Calculated properties

Calculations on TiMo2ReTe8 (space group P-6m2, No. 187) with LDA yield a unit cell volume of 288.2 Å³, a number of formula units Z of 1 and a volume per atom of 24.02 Å³.
With r2SCAN, we obtain for Al2O3 (space group R-3, No. 148) a unit cell volume (hexagonal axes, 30 atoms) of 267.7 Å³.
Calculations on B2 RbI with r2SCAN+rVV10 yield a unit cell volume of 83.34 Å³ and a number of formula units Z of 1.
With SOGGA11, we obtain for K4F3Br (space group Pmmm, No. 47) a unit cell volume of 250.4 Å³, a number of atoms in the cell of 8 and a volume per atom of 31.30 Å³.
Calculations on Cr2SiO4 (space group C2/c, No. 15) with r2SCAN+U yield a unit cell volume (Z = 4) of 317.8 Å³.
With PBE, we obtain for Sn2PbSi5 (space group Pm, No. 6) a unit cell volume of 212.0 Å³ and a number of formula units Z of 1.
Calculations on Ba2MnCoO6 (space group P-3m1, No. 164) with r2SCAN yield a unit cell volume of 133.8 Å³, a number of atoms in the cell of 10 and a volume per atom of 13.38 Å³.
With PBEsol, we obtain for NbWSi4 (space group Cmmm, No. 65) a unit cell volume of 166.9 Å³ and a number of atoms in the cell of 12.
Calculations on HfZrZn2 (space group P4mm, No. 99) with PBEsol yield a unit cell volume of 71.18 Å³ and a number of formula units Z of 1.
Calculations on La2Cu2O5 (space group P42/m, No. 84) with r2SCAN+U yield a unit cell volume of 245.2 Å³, a number of atoms in the cell of 18 and a volume per atom of 13.62 Å³.
Calculations on Ru5Si3 (space group Pbam, No. 55) with r2SCAN yield a unit cell volume (Z = 2) of 205.8 Å³ and a volume per atom of 12.86 Å³.
Calculations on NaSnAs (space group P63mc, No. 186) with rev-vdW-DF2 yield a unit cell volume (Z = 2) of 164.8 Å³ and a volume per atom of 27.47 Å³.
With r2SCAN, we obtain for SrZnP14 (space group Pnma, No. 62) a unit cell volume of 1336 Å³ and a number of formula units Z of 4.
Calculations on LiOH·H2O (space group C2/m, No. 12) with r2SCAN+rVV10 yield a unit cell volume of 175.7 Å³ and a number of formula units Z of 4.
Calculations on YNi3Be2 (space group Cmmm, No. 65) with r2SCAN+rVV10 yield a unit cell volume (Z = 2) of 147.8 Å³.
Calculations on CuAg3In (space group Pnma) with r2SCAN yield a unit cell volume of 342.2 Å³ and a number of formula units Z of 4.
With PET-OMAD-S (machine-learned potential), we obtain for GaAl3 (space group C2/m, No. 12) a unit cell volume of 130.9 Å³, a number of atoms in the cell of 8 and a volume per atom of 16.36 Å³.
With PBEsol, we obtain for Sc2ZrNiCu2Al3 (space group Amm2, No. 38) a unit cell volume (Z = 2) of 287.2 Å³.
Calculations on InGaB2P4 (space group Amm2, No. 38) with PET-MAD-S 1.6 (machine-learned potential) yield a unit cell volume (16 atoms) of 268.0 Å³.
With MACE-MPA-0 (machine-learned potential), we obtain for CoCu5 (space group P4/mmm, No. 123) a unit cell volume (6 atoms) of 71.12 Å³.
Calculations on Co2Zn2Ta2O9 (space group P-3c1, No. 165) with PBE+U yield a unit cell volume (30 atoms) of 338.1 Å³.
With PBEsol, we obtain for Mn3Se4 (space group Fd-3m, No. 227) a unit cell volume of 1111 Å³ and a number of formula units Z of 8.
With r2SCAN, we obtain for Zn2PN3 (space group Imm2, No. 44) a unit cell volume of 124.9 Å³ and a number of atoms in the cell of 12.
With r2SCAN, we obtain for CuNbO4 (space group P21/m, No. 11) a unit cell volume of 152.4 Å³ and a number of atoms in the cell of 12.
Calculations on Cs2GaTiCl6 (space group Immm, No. 71) with r2SCAN+U+rVV10 yield a unit cell volume of 585.8 Å³, a number of atoms in the cell of 20 and a volume per atom of 29.29 Å³.
Calculations on Ca4ZnO5 (space group I4, No. 79) with HSE06 yield a unit cell volume (Z = 2) of 261.2 Å³.
With mBEEF, we obtain for Ta2GeC (space group R3m) a unit cell volume (hexagonal axes, 12 atoms) of 164.7 Å³.
Calculations on VRe (space group Pm-3m, No. 221) with mBEEF yield a unit cell volume (2 atoms) of 27.09 Å³ and a volume per atom of 13.54 Å³.
With HSE06, we obtain for Tl2GeO3 (space group P-1, No. 2) a unit cell volume of 489.4 Å³, a number of formula units Z of 4 and a volume per atom of 20.39 Å³.
Calculations on smithsonite (ZnCO3) (space group R-3c) with r2SCAN+rVV10 yield a unit cell volume (hexagonal axes) of 276.9 Å³, a number of formula units Z of 6 and a volume per atom of 9.230 Å³.
Calculations on AlB (space group Im-3, No. 204) with r2SCAN yield a unit cell volume (48 atoms) of 731.5 Å³ and a volume per atom of 15.24 Å³.
With BEEF-vdW, we obtain for CoGaGe (space group Pnma, No. 62) a unit cell volume of 183.4 Å³ and a number of atoms in the cell of 12.